| compound | symmetry | case | theory | remark | result |
|---|---|---|---|---|---|
| baddeleyite-type HfO2 | - | Nb substitutional on Hf neighboring an interstitial N atom | PBE0 | Nb_Hf–N_i(-3) can rearrange into a lower defect; Nb_Hf–N_i can rearrange into a lower defect; N_i(-3) can rearrange into a lower defect; the host may rearrange around N_i(-3); N_i can rearrange into a lower defect | complex binding energy (Nb_Hf^{0} + N_i^{3-} → (Nb_Hf–N_i)^{3-}, energy released on pairing) 0.41 eV |
| 4H-SiC | P63mc | vacancy of C next to a vacancy of Si | HSE06 | v_Si can rearrange into a lower defect | complex binding energy (Va_C^{2+} + Va_Si^{-} → (Va_C–Va_Si)^{+}, energy released on pairing) 3.27 eV; complex binding energy (Va_C^{+} + Va_Si^{-} → (Va_C–Va_Si)^{0}, energy released on pairing) 3.90 eV; complex binding energy (Va_C^{0} + Va_Si^{-} → (Va_C–Va_Si)^{-}, energy released on pairing) 3.67 eV; complex binding energy (Va_C^{0} + Va_Si^{2-} → (Va_C–Va_Si)^{2-}, energy released on pairing) 3.77 eV; complex binding energy (Va_C^{0} + Va_Si^{3-} → (Va_C–Va_Si)^{3-}, energy released on pairing) 3.39 eV |
| beta-Si3N4 | P63/m | B on Si's site next to Ti on Si's site | PBE0 | - | complex binding energy (B_Si^{0} + Ti_Si^{0} → (B_Si–Ti_Si)^{0}, energy released on pairing) 0.20 eV; complex binding energy (B_Si^{-} + Ti_Si^{0} → (B_Si–Ti_Si)^{-}, energy released on pairing) 0.22 eV; complex binding energy (B_Si^{-} + Ti_Si^{-} → (B_Si–Ti_Si)^{2-}, energy released on pairing) -0.27 eV |
| MgO | Fm-3m | Sc substitutional on Mg neighboring a vacant Mg site | PBE0 | - | complex binding energy (Sc_Mg^{+} + Va_Mg^{+} → (Sc_Mg–Va_Mg)^{2+}, energy released on pairing) 0.06 eV; complex binding energy (Sc_Mg^{+} + Va_Mg^{0} → (Sc_Mg–Va_Mg)^{+}, energy released on pairing) 0.35 eV; complex binding energy (Sc_Mg^{+} + Va_Mg^{-} → (Sc_Mg–Va_Mg)^{0}, energy released on pairing) 0.73 eV; complex binding energy (Sc_Mg^{+} + Va_Mg^{2-} → (Sc_Mg–Va_Mg)^{-}, energy released on pairing) 1.05 eV |
| α-Al2O3 | R-3c | F substitutional on O neighboring a vacant Al site | PBE0 | F_O–v_Al(+3) can rearrange into a lower defect; the host may rearrange around F_O–v_Al(+3); v_Al(+2) can rearrange into a lower defect; the host may rearrange around v_Al(+2); v_Al can rearrange into a lower defect | complex binding energy (F_O^{+} + Va_Al^{2+} → (F_O–Va_Al)^{3+}, energy released on pairing) 0.27 eV |
| wurtzite ZnO | P6_3mc | Mg substitutional on Zn neighboring a Zn interstitial | HSE06 | Mg_Zn–Zn_i(+2) has rearranged away from the named sites | complex binding energy (Mg_Zn^{0} + Zn_i^{2+} → (Mg_Zn–Zn_i)^{2+}, energy released on pairing) 0.19 eV |
| zinc-blende GaAs | F-43m | O on As's site next to a vacancy of As | HSE06 | O_As–v_As(-2) can rearrange into a lower defect; the host may rearrange around O_As–v_As(-2); O_As–v_As can rearrange into a lower defect; the host may rearrange around O_As(-1); v_As can rearrange into a lower defect | complex binding energy (O_As^{-} + Va_As^{-} → (O_As–Va_As)^{2-}, energy released on pairing) 0.70 eV |
| monoclinic Ga2O3 | - | S substitutional on O neighboring an O interstitial | PBE0 | S_O–O_i(+4) can rearrange into a lower defect; S_O–O_i(+4) may not be converged; the host may rearrange around S_O–O_i(+4); S_O(+4) may not be converged; the host may rearrange around S_O(+4) | complex binding energy (S_O^{4+} + O_i^{0} → (S_O–O_i)^{4+}, energy released on pairing) 1.08 eV |